With r2SCAN+D3(BJ), we obtain for In$_{2}$Te$_{2}$S$_{3}$ (space group C2/m) (remark: doubtful: the cell and its end members may not have kept one structure) a mixing enthalpy with respect to C2/m In$_{2}$Te$_{5}$ and C2/m In$_{2}$S$_{5}$ of -25.89 meV atom⁻¹.